Computed values

rev-vdW-DF2 predicts that Ti2Co (I4/mmm) has a magnetic moment of 0.18 μB/formula unit.
PBE predicts that NaCr2Pd3 (Imma) has a magnetic moment of 0.00 μB/formula unit.